First-principles data

According to r²SCAN, Sc3Ru3As2P (space group P-62m) has a modulus of the ruthenium nuclear quadrupole coupling e²Qq/h of 10.2 MHz, a max. NQR freq. (Ru) of 3.06 MHz, an arsenic electric field gradient (Vzz) of -9.86 ×10²¹ V/m², an As-site field-gradient asymmetry parameter of 0.00, a modulus of the arsenic nuclear quadrupole coupling e²Qq/h of 74.1 MHz and a max. NQR freq. (As) of 37.1 MHz.

At the r²SCAN level, Ir2NiSc4 (space group R-3m) shows a NN Sc–Ir separation of 2.72 Å and a NN Sc–Ni separation of 2.77 Å.

At the r²SCAN level, Pd4CuAl5 (space group P4/mmm) shows an elastic constant C11 of 202 GPa, an elastic constant C12 of 145 GPa, an elastic constant C13 of 142 GPa, an elastic constant C33 of 215 GPa, an elastic constant C44 of 94.7 GPa and an elastic constant C66 of 93.7 GPa.

At the r²SCAN level, Ga4CuRu3 (space group Pmmm) shows a B0 of 191 GPa.

At the BLYP level, LuBaO6I (space group P312) shows an electron effective mass of 0.61 m0.

According to r²SCAN+U, FeLaBa2O6 (space group Fm-3m) has a Ba-projected mean phonon frequency of 91 cm⁻¹, a La-projected mean phonon frequency of 155 cm⁻¹, a Fe-projected mean phonon frequency of 333 cm⁻¹ and an O-projected mean phonon frequency of 347 cm⁻¹.

At the HSE level, HfNi2Ac2Sb2F4 (space group P-3m1) shows a total magnetic moment per atom of 0.00 μB per atom.

According to r²SCAN, ordered W0.625Mo0.375(10-10) (space group R32) (10.2 Å film) has a workfunction of 4.38 eV.

At the r²SCAN level, ordered Hf0.25Ti0.75Pd3 (space group P4/mmm) shows a perceptual lightness L* of 84, an a* (CIELAB colour) of -1, a CIELAB b* (+ yellow, − blue) of 6 and a chroma (C*ab) of 6.

At the r²SCAN+rVV10 level, RbTl2TaBr8 (space group P2/m) shows a calculated Eg^dir of 1.28 eV and a calculated band gap in the presence of spin-orbit coupling of 1.20 eV.

At the r²SCAN+rVV10 level, InMg2NaTe4(102) (space group I-42m) shows an E_vac − E_VBM of 5.48 eV.

At the PET-OMAD-S (machine-learned potential) level, ordered Cu2GeSe1.5S1.5 (space group Pmm2) (1 + 1 superlattice) shows a GH of 26.40 GPa, a Young's modulus E in the Hill approximation of 70.81 GPa, an isotropic Poisson ratio (VRH) of 0.341, a polycrystalline longitudinal sound velocity of 4.588 km s⁻¹, a vt (polycrystal) of 2.252 km s⁻¹ and a Debye temperature (elastic) of 279.9 K.